First-principles data

YGe(001) [Cmcm] on K2Te(110) [Fm-3m] by r²SCAN+rVV10 with HSE06 band edges (remark: this method failed a lab check: a barrier's change between two metals on one substrate) => electron injection barrier 0.746 eV, hole injection barrier 2.04 eV
interface between Ta2Si and β-Ga2O3(010) by r²SCAN with HSE06 band edges (remark: this method failed its lab check) => electron injection barrier 0.67 eV, hole injection barrier 3.51 eV
SnO monolayer contacted by PdBi2 by r²SCAN+rVV10 with HSE06 band edges (remark: this method failed a lab check: a barrier's change between two contacts, against spectra) => electron injection barrier 1.50 eV, hole injection barrier 2.49 eV
Co on AlP(001) by r²SCAN with HSE06 band edges (remark: this method failed a lab check: a barrier's change between two contacts on one III–V crystal; this method failed a lab check: a barrier's change between two nitrides or other such compounds on Si or Ge) => electron injection barrier 0.71 eV, hole injection barrier 1.55 eV
VN(100) [Fm-3m] on Sr3Sn2O7(100) [Cmcm] by r²SCAN+rVV10 with HSE06 band edges (remark: this method failed a lab check: a barrier's change between two metals on one substrate) => electron injection barrier 0.37 eV, hole injection barrier 3.76 eV
ScSb(100) [Fm-3m] on ZrO2(111) [P2_1/c] by r²SCAN+rVV10 with HSE06 band edges (remark: this method failed a lab check: a barrier's change between two metals on one substrate) => electron injection barrier 0.84 eV, hole injection barrier 4.37 eV
a-Hf2Y2O7/InGaAs2 by r²SCAN with hybrid band edges (remark: a learned potential made the glass; this method failed its lab check) => conduction band offset (Hf2Y2O7 relative to InGaAs2) 2.88 eV, valence band offset (hole barrier) 2.784 eV
Mg(0001) [P6_3/mmc] on BaO2(001) [I4/mmm] by r²SCAN+rVV10 with HSE06 band edges (remark: this method failed a lab check: a barrier's change between two metals on one substrate) => electron injection barrier 0.814 eV, hole injection barrier 3.04 eV
interface between ZrNi3 and AlP(001) by r²SCAN with HSE06 band edges (remark: this method failed its lab check) => electron injection barrier 0.52 eV, hole injection barrier 1.73 eV
a-Hf0.6Pr0.4O1.31N0.33/MoSe2 monolayer by r²SCAN with hybrid band edges (remark: a learned potential made the glass; this method failed its lab check; 4f levels left out) => conduction band offset (Hf0.6Pr0.4O1.31N0.33 relative to MoSe2) 2.563 eV, valence band offset (hole barrier) 0.029 eV
SnSe2 monolayer contacted by VS2 by r²SCAN+rVV10 with HSE06 band edges (remark: this method failed a lab check: a barrier's change between two contacts, against spectra) => electron injection barrier 0.453 eV, hole injection barrier 0.982 eV
TiS3 monolayer contacted by NiTe2 by r²SCAN+rVV10 with HSE06 band edges (remark: this method failed a lab check: a barrier's change between two contacts, against spectra) => electron injection barrier 0.308 eV, hole injection barrier 0.808 eV
TiN(100) [Fm-3m] on HgCdTe2(001) [P-4m2] [zincblende (100)] by r²SCAN+rVV10 with HSE06 band edges (remark: this method failed a lab check: a barrier's change between two metals on one substrate) => electron injection barrier -0.44 eV, hole injection barrier 0.87 eV
Pm-3m SmRh(110) on P3121 GeO2(10-11) by r²SCAN+rVV10 with HSE06 band edges (remark: this method failed a lab check: a barrier's change between two metals on one substrate; 4f levels left out) => electron injection barrier 0.317 eV, hole injection barrier 5.12 eV
Hf(0001) [P6_3/mmc] on BaSnO3(110) [Pm-3m], coincidence cell 2 by r²SCAN+rVV10 with HSE06 band edges (remark: this method failed a lab check: a barrier's change between two metals on one substrate) => electron injection barrier -0.804 eV, hole injection barrier 3.39 eV
W2C(101) [Pbcn] on HfPdSn(110) [F-43m] by r²SCAN+rVV10 with HSE06 band edges (remark: this method failed a lab check: a barrier's change between two metals on one substrate) => electron injection barrier 0.261 eV, hole injection barrier 0.320 eV